First-principles data

Q: What does GGA-PBE give for TbNi12B6 [R-3m]?
A: The unit cell volume (hexagonal axes, Z = 3) is 572.9 Å³.

Q: What does AM05 give for TiPd3 [I4/mmm]?
A: The unit cell volume is 115.9 Å³ and the number of atoms in the cell is 8.

Task: estimate the PET-OMat-S (machine-learned potential) result for Cd2PCl [R3m].
Answer: unit cell volume (hexagonal axes, 12 atoms) 353.9 Å³ and volume per atom 29.49 Å³

Task: estimate the GGA-PBEsol result for zinc blende GaBi.
Answer: unit cell volume (Z = 4) 253.9 Å³

Q: What does SOGGA give for intermetallic TaW$_2$ [No. 227]?
A: The unit cell volume is 407.2 Å³ and the number of atoms in the cell is 24.

Task: estimate the r²SCAN result for K$_2$GeBr$_6$ [No. 225].
Answer: unit cell volume (36 atoms) 1126 Å³ and volume per atom 31.28 Å³

Q: What does CHGNet 0.3.0+D3(BJ) (machine-learned potential) give for MgCdZn$_2$O$_4$ (magnesium cadmium zinc oxide) [No. 38]?
A: The unit cell volume is 219.7 Å³ and the number of formula units Z is 2.

Task: estimate the r²SCAN result for SnSb$_3$ (tin antimonide) [No. 25].
Answer: unit cell volume (Z = 1) 122.7 Å³

Q: What does HSE give for ScAlCO [No. 186]?
A: The unit cell volume is 92.32 Å³ and the number of atoms in the cell is 8.

Q: What does GGA-PBEsol give for CaMg [Pm-3m]?
A: The unit cell volume (2 atoms) is 60.48 Å³.

Task: estimate the DFT-LDA result for Cs$_2$LiRhF$_6$ (cesium lithium rhodium fluoride) [No. 225].
Answer: unit cell volume 577.0 Å³ and number of formula units Z 4

Q: What does r²SCAN give for BaIrO$_3$ (barium iridium oxide) [No. 15]?
A: The unit cell volume is 822.0 Å³ and the number of atoms in the cell is 60.

Q: What does r²SCAN give for CaRh4P3 [P4/mmm]?
A: The unit cell volume (8 atoms) is 119.7 Å³.

Task: estimate the rigid-ion Morse (force field) result for MgZn$_2$O$_3$ (magnesium zinc oxide) [No. 186].
Answer: unit cell volume (Z = 2) 141.2 Å³

Task: estimate the GGA-PBE result for Sr$_4$Hf$_4$Pb$_4$BiAs [No. 1].
Answer: unit cell volume (14 atoms) 414.9 Å³

Task: estimate the PET-OMAD-S+D3(BJ) (machine-learned potential) result for As2STe2 [R3m].
Answer: unit cell volume (hexagonal axes) 345.3 Å³ and number of atoms in the cell 15